Calculated properties

formula  space group  method  heat capacity at constant pressure at 300 K by PBEsol [J/(mol K)]
CuSi2P3  Imm2  PBEsol, quasi-harmonic to first order, at constant pressure, with the electrons' part, if any  124.8
Th$_3$Sb$_4$  I$\bar{4}$3d  PBEsol, quasi-harmonic to first order, at constant pressure, with the electrons' part, if any  173.6